Crystal, Symmetry, Functional, Result
wurtzite beryllium selenide, -, PET-OMat-S (machine-learned potential), cell volume V (4 atoms) 69.55 Å³; volume per atom 17.39 Å³
Cd2K6O5, No. 8, r²SCAN, unit cell volume (Z = 2) 563.7 Å³
simple cubic Bi, Pm-3m, PET-OMat-S (machine-learned potential), unit cell volume 35.29 Å³; number of atoms in the cell 1; volume per atom 35.29 Å³
Pb2Hg2MgS5, No. 44, LDA+U, cell volume (Z = 2) 547.8 Å³